First-principles data

R-3m Sb2Te2Se(0001) on I4/mmm Sr4P2O(101) by r²SCAN+rVV10 → W_sep 0.61 J/m2, shortest nearest-neighbour distance across the interface 2.53 angstrom, interface dipole Δ 1.67 eV
fcc Au (111)/orthorhombic ZnSiN2 (010), fit 2 by r²SCAN+rVV10 (remark: this method failed a lab check: work of separation) → W_sep 1.43 J/m2
tetragonal BiOI (001)/monoclinic Gd3BiO3 (100) by r²SCAN+rVV10 → W_sep 0.48 J/m2, shortest nearest-neighbour distance across the interface 3.30 angstrom
monoclinic Lu2SiO5 (10-1)/TiO2 (110) (P42/mnm) by r²SCAN+rVV10 → W_sep 1.05 J/m2, shortest nearest-neighbour distance across the interface 2.04 angstrom, interface dipole Δ -0.388 eV
rhombohedral LaAlO3 (0001)/rhombohedral MgAl2Se4 (0001) by r²SCAN+rVV10 → W_sep 0.29 J/m2, shortest nearest-neighbour distance across the interface 3.17 angstrom, interface dipole Δ -0.14 eV
cubic Mg2Sn (111)/orthorhombic Si2CN4 (100) by r²SCAN+rVV10 → W_sep 1.02 J/m2, shortest nearest-neighbour distance across the interface 1.98 angstrom, interface dipole Δ -1.37 eV
rhombohedral MoB2 (10-11)/rutile IrO2 (100) by r²SCAN+rVV10 → W_sep 4.45 J/m2, shortest nearest-neighbour distance across the interface 1.45 angstrom, junction contact potential -1.78 eV
Fm-3m Ba2MgWO6(111) on P42/m La2Pd2O5(110) by r²SCAN+rVV10 → W_sep 2.04 J/m2, shortest nearest-neighbour distance across the interface 2.25 angstrom, interface dipole Δ -0.72 eV
perovskite GdScO3 (100)/cubic PbSe (110) by r²SCAN+rVV10 → W_sep 0.786 J/m2, shortest nearest-neighbour distance across the interface 2.38 angstrom, interface dipole Δ -0.177 eV
orthorhombic ScAlN2 (110) [wurtzite (10-10)]/hexagonal CdS (11-20) by r²SCAN+rVV10 → W_sep 1.18 J/m2, shortest nearest-neighbour distance across the interface 2.16 angstrom, interface dipole Δ -1.45 eV
rhombohedral YOF (0001)/orthorhombic Y3TaO7 (110) by r²SCAN+rVV10 → W_sep 1.61 J/m2, shortest nearest-neighbour distance across the interface 2.20 angstrom, interface dipole Δ 0.603 eV
orthorhombic LaOS (110)/hexagonal GaS (0001) by r²SCAN+rVV10 → W_sep 0.359 J/m2, shortest nearest-neighbour distance across the interface 3.18 angstrom, interface dipole Δ -0.372 eV
L10 MnPt (101)/hexagonal MoS2 (0001) by r²SCAN+rVV10 (remark: this method failed a lab check: work of separation) → W_sep 0.97 J/m2
hexagonal Ta2GaC (0001)/4H SiC (0001)A by r²SCAN+rVV10 (remark: this method failed a lab check: work of separation) → W_sep 5.44 J/m2
orthorhombic Au2O3 (010)/monoclinic SrNb2O6 (010) by r²SCAN+rVV10 → W_sep 1.73 J/m2, shortest nearest-neighbour distance across the interface 1.97 angstrom, interface dipole Δ 0.669 eV
B2 HoMg (110)/rhombohedral IrF3 (01-12) by r²SCAN+rVV10 (remark: this method failed a lab check: work of separation) → W_sep 4.70 J/m2
cubic Ir (111)/cubic CaO (100) by r²SCAN+rVV10 (remark: this method failed a lab check: work of separation) → W_sep 1.10 J/m2
tetragonal NdOBr (001)/Ruddlesden-Popper Ba2ZrS4 (001) by r²SCAN+rVV10 → W_sep 0.24 J/m2, shortest nearest-neighbour distance across the interface 3.34 angstrom, interface dipole Δ 0.03 eV
Ti-terminated Ti2AlN (0001) (211 MAX type) covered by Ca (001) by r²SCAN+rVV10 → W_sep 2.06 J/m2, work of adhesion (lesser of the work of separation and twice the metal surface energy) 1.10 J/m2, Young contact angle θ_Y 0 degrees, interfacial distance 2.81 angstrom
orthorhombic TlAgTe (001)/monoclinic Nb2O5 (100) by r²SCAN+rVV10 → W_sep 0.485 J/m2, shortest nearest-neighbour distance across the interface 2.40 angstrom, interface dipole Δ -0.323 eV
tetragonal InGaAs2 (112) [zincblende (110)]/tetragonal AgInSe2 (110), fit 2 by r²SCAN+rVV10 → W_sep 1.16 J/m2, smallest atom-to-atom distance between the two slabs 2.46 angstrom, interface dipole Δ -0.26 eV
ZrSiO4 (101) (zircon type) covered by Ni (001) by r²SCAN+rVV10 (remark: this method failed a lab check: a work of adhesion's change between two substrates) → W_sep 1.53 J/m2, work of adhesion (lesser of the work of separation and twice the metal surface energy) 1.53 J/m2, Young contact angle θ_Y 118 degrees
hexagonal Nb3Te4 (10-10)/fcc Cu (100) by r²SCAN+rVV10 → W_sep 1.61 J/m2, shortest nearest-neighbour distance across the interface 2.60 angstrom, junction contact potential -1.02 eV
rhombohedral NaInS2 (10-14)/tetragonal CuInSe2 (110) by r²SCAN+rVV10 → W_sep 0.526 J/m2, shortest nearest-neighbour distance across the interface 2.30 angstrom, interface dipole Δ -1.19 eV